Simulation summary

La0.5Mg0.5CoGe [P4/nmm], random alloy by r2SCAN -> mean nearest neighbour distances (La–Co) 3.01 Å, mean nearest neighbour distances (La–Ge) 3.15 Å, mean nearest neighbour distances (Mg–Co) 2.77 Å, mean nearest neighbour distances (Mg–Ge) 3.05 Å
Zn0.75Mg0.25GeO3 [R-3, no. 148], random substitutional alloy by r2SCAN -> mean nearest neighbour distances (Zn–O) 2.14 Å, mean nearest neighbour distances (Mg–O) 2.11 Å
(Bi0.9585Ru0.0415)2Te3 [R-3m, no. 166], random substitutional alloy by r2SCAN+rVV10 -> mean nearest neighbour distances (Bi–Te) 3.16 Å, mean nearest neighbour distances (Ru–Te) 2.74 Å
AlSb0.964N0.036 [F-43m], random alloy by r2SCAN+rVV10 -> mean nearest neighbour distances (Al–Sb) 2.67 Å, mean nearest neighbour distances (Al–N) 2.02 Å
Zr0.619Mo0.381S2 [P-3m1, no. 164], random substitutional alloy by r2SCAN+rVV10 -> mean nearest neighbour distances (Zr–S) 2.55 Å, mean nearest neighbour distances (Mo–S) 2.47 Å
Mn0.25In0.75Pd3 [I4/mmm, no. 139], random substitutional alloy by r2SCAN -> mean nearest neighbour distances (Mn–Pd) 2.79 Å, mean nearest neighbour distances (In–Pd) 2.82 Å
AgIn0.733Rh0.267O2 [R-3m, no. 166], random substitutional alloy by r2SCAN -> mean nearest neighbour distances (In–O) 2.17 Å, mean nearest neighbour distances (Rh–O) 2.06 Å
Mo0.5Rh0.5O2 [P42/mnm, no. 136], random substitutional alloy by r2SCAN+U -> mean nearest neighbour distances (Mo–O) 1.99 Å, mean nearest neighbour distances (Rh–O) 2.00 Å
Hf0.25Zr0.75O2 [Pbca, no. 61], random substitutional alloy by r2SCAN -> mean nearest neighbour distances (Hf–O) 2.15 Å, mean nearest neighbour distances (Zr–O) 2.16 Å
Ti0.5Sc0.5Rh3 [Pm-3m], random alloy by r2SCAN -> mean nearest neighbour distances (Ti–Rh) 2.70 Å, mean nearest neighbour distances (Sc–Rh) 2.76 Å
Ta0.722Cr0.278Si2 [P6222, no. 180], random substitutional alloy by r2SCAN -> mean nearest neighbour distances (Ta–Si) 2.67 Å, mean nearest neighbour distances (Cr–Si) 2.61 Å
Zn0.75Mg0.25Al2O4 [Fd-3m, no. 227], random substitutional alloy by r2SCAN -> mean nearest neighbour distances (Zn–O) 1.95 Å, mean nearest neighbour distances (Mg–O) 1.94 Å
MgZnTe (Mg content 62.2%) [F-43m, no. 216], random substitutional alloy by r2SCAN+rVV10 -> mean nearest neighbour distances (Mg–Te) 2.78 Å, mean nearest neighbour distances (Zn–Te) 2.66 Å
(Gd0.875Y0.125)2WO6 [P212121, no. 19], random substitutional alloy by r2SCAN -> mean nearest neighbour distances (Gd–O) 2.37 Å, mean nearest neighbour distances (Y–O) 2.34 Å
CuAl0.75In0.25Se2 [I-42d], random alloy by r2SCAN -> mean nearest neighbour distances (Al–Se) 2.41 Å, mean nearest neighbour distances (In–Se) 2.59 Å
Mo0.75Hf0.25Se2 [R3m, no. 160], random substitutional alloy by r2SCAN+rVV10 -> mean nearest neighbour distances (Mo–Se) 2.54 Å, mean nearest neighbour distances (Hf–Se) 2.64 Å
Ga0.5Sc0.5TaO4 [P2/c, no. 13], random substitutional alloy by r2SCAN -> mean nearest neighbour distances (Ga–O) 2.01 Å, mean nearest neighbour distances (Sc–O) 2.10 Å
YV0.25As0.75O4 [I41/amd, no. 141], random substitutional alloy by r2SCAN -> mean nearest neighbour distances (V–O) 1.71 Å, mean nearest neighbour distances (As–O) 1.69 Å